Simulation summary

compound	symmetry	theory	main EELS peak energy (TDDFT) [eV]
RuNiLaSrO6	Pc	time-dependent r2SCAN	31.0